Simulation summary

GGA-PBEsol gives Mg1 S4 Te2 Zn5 (space group No. 8) (in the CdZn5S4Te2 lattice) a frequency of the lowest Γ-point optical mode (negative values denote imaginary frequencies) of 43.42 1/cm.